DFT results

crystal & space group & system & theory & remark & result \\
\hline
Li₂YUF₈ & I4̄ & - & r²SCAN+U & - & net moment 0.25 μB/atom \\
Pr3BiTe2 & Cmmm & - & r²SCAN+rVV10 & - & energy of formation -1.56 eV/atom \\
KHfS₂F & P2₁/m & Al_{Hf} & r²SCAN with HSE06 band edges & further charges may be stable & emission width at 300 K (electron capture at charge 0) 0.53 eV \\
Fe₇Al₄Ge₆ & Im3̄m & Co_{Fe} (6-fold site), 1 out of 14 & PBEsol+DMFT & - & largest lasting moment of a d shell in the paramagnet 1.077 μB; largest instantaneous moment of a d shell 1.925 μB \\